{"formula": "Nb6IrPd", "sg": "I4/mmm", "xc": "HSE12s", "cell volume (16 atoms) [Å³]": 270.4}
{"formula": "Fe3ScO6", "sg": "R32", "xc": "HSE06", "cell volume (hexagonal axes, Z = 6) [Å³]": 627.0}
{"formula": "YAuSe2", "sg": "R-3m", "xc": "WC", "cell volume (hexagonal axes, 12 atoms) [Å³]": 355.2}
{"formula": "wurtzite ZnSe", "xc": "r2SCAN", "cell volume [Å³]": 91.04, "number of atoms in the cell": 4, "volume per atom [Å³]": 22.76}
{"formula": "Ta2CrCo", "sg": "Fm-3m", "xc": "PBEsol", "cell volume [Å³]": 225.8, "number of atoms in the cell": 16}
{"formula": "wurtzite GaN", "sg": "P63mc", "xc": "GFN1-xTB (tight binding)", "cell volume [Å³]": 51.84, "number of formula units Z": 2}
{"formula": "Ca3TiOS4", "sg": "Pnnm", "xc": "r2SCAN", "cell volume (Z = 2) [Å³]": 369.4}
{"formula": "AgIn", "sg": "P-6m2", "xc": "PBE", "cell volume (Z = 1) [Å³]": 42.65, "volume per atom [Å³]": 21.33}
{"formula": "akimotoite (MgSiO3)", "sg": "R-3", "xc": "revPBE", "cell volume (hexagonal axes, 30 atoms) [Å³]": 277.2}
{"formula": "Pt3Be2", "sg": "P-3m1", "xc": "r2SCAN", "cell volume [Å³]": 63.55, "number of atoms in the cell": 5}
{"formula": "La3Np2O10", "sg": "P-1", "xc": "r2SCAN+U", "cell volume (Z = 2) [Å³]": 428.1, "volume per atom [Å³]": 14.27}
{"formula": "Ru4Pd5", "sg": "I4/mmm", "xc": "HSE06", "cell volume (18 atoms) [Å³]": 254.6, "volume per atom [Å³]": 14.14}